First-principles data

CrRb$_2$Se$_2$ (Ibam, orthorhombic) was studied in r2SCAN+rVV10, where its volume of the conventional unit cell equals 642.0 Å³, its number of atoms in the cell equals 20 and its volume per atom equals 32.10 Å³.

Hf$_3$SSe$_5$ (R3, rhombohedral) was studied in r2SCAN+D3(BJ), where its unit cell volume (hexagonal axes, Z = 3) equals 665.8 Å³.

Within DFT (r2SCAN), PrAcO2Te (Cmcm, orthorhombic) is found to have a cell volume V of 467.4 Å³ and a number of atoms in the cell of 20.

Within DFT (PBEsol), Nb4W5 (I4/mmm) is found to have a unit-cell volume (18 atoms) of 294.6 Å³.

Within DFT (r2SCAN), KAlS2 (I-4m2) is found to have a unit cell volume of 180.8 Å³ and a number of formula units Z of 2.

A15 GeV$_3$ was studied in rSCAN, where its conventional cell volume equals 106.4 Å³, its number of formula units Z equals 2 and its volume per atom equals 13.30 Å³.

PdPtSi (C2/m) was studied in DFT (r2SCAN), where its unit cell volume equals 184.6 Å³, its number of formula units Z equals 4 and its volume per atom equals 15.38 Å³.

LaRu$_4$Th$_3$ (P2$_1$/m, monoclinic) was studied in DFT (r2SCAN), where its cell volume equals 360.0 Å³ and its number of formula units Z equals 2.

CdLi$_2$SnTe$_4$ (I-42m, tetragonal) was studied in r2SCAN+rVV10, where its unit cell volume equals 516.6 Å³, its number of atoms in the cell equals 16 and its volume per atom equals 32.29 Å³.

delafossite AgInO2 (R-3m) was studied in hybrid DFT (HSE06), where its conventional cell volume (hexagonal axes) equals 177.7 Å³ and its number of formula units Z equals 3.

C$_2$Hf$_5$N$_3$ (I4/mmm, tetragonal) was studied in DFT (PBEsol), where its cell volume (Z = 2) equals 234.4 Å³.

Within MACE-MPA-0 (machine-learned potential), Br$_3$CsSn (R-3m, rhombohedral) is found to have a conventional cell volume (hexagonal axes, 15 atoms) of 611.4 Å³.

ordered Cd$_{0.75}$Hg$_{0.25}$Te (P-43m, cubic) was studied in Stillinger-Weber (force field), where its volume of the conventional unit cell (8 atoms) equals 271.3 Å³.

Ag$_2$LiS$_4$U (P2/m, monoclinic) was studied in DFT (r2SCAN), where its conventional cell volume (8 atoms) equals 158.9 Å³.

Within DFT (PBE), Li8WO6 (R-3) is found to have a unit cell volume (hexagonal axes) of 393.4 Å³, a number of atoms in the cell of 45 and a volume per atom of 8.741 Å³.

Within hybrid DFT (HSE06), Au$_4$Ca$_3$Nb (P4/mmm, tetragonal) is found to have a cell volume V of 176.7 Å³ and a number of formula units Z of 1.

Within HSE06+D3, CCl2F2 (Fdd2) is found to have a unit-cell volume of 833.2 Å³ and a number of formula units Z of 8.

Within rVV10, BiGa$_3$GeTe$_7$ (P3m1, trigonal) is found to have a unit cell volume of 360.4 Å³ and a number of formula units Z of 1.

Within DFT (r2SCAN), rock-salt CNb is found to have a cell volume V (8 atoms) of 89.74 Å³.

Within DFT (r2SCAN), Ca$_2$Cu$_5$N$_3$ (Amm2, orthorhombic) is found to have a unit cell volume (Z = 2) of 305.6 Å³.

Within vdW-DF3-opt1, Cl$_6$KPdRb$_2$ (I4/m, tetragonal) is found to have a cell volume V of 565.7 Å³, a number of formula units Z of 2 and a volume per atom of 28.28 Å³.

Within PET-OMAD-S (machine-learned potential), NPtTi$_2$V (P4/mmm, tetragonal) is found to have a volume of the unit cell (5 atoms) of 63.66 Å³ and a volume per atom of 12.73 Å³.

Within r2SCAN+rVV10, CsN$_4$O$_2$Pa$_3$ (P2$_1$/m, monoclinic) is found to have a unit-cell volume (20 atoms) of 317.4 Å³.

hcp Ir (P6$_3$/mmc, hexagonal) was studied in optB88-vdW, where its unit-cell volume equals 29.51 Å³ and its number of atoms in the cell equals 2.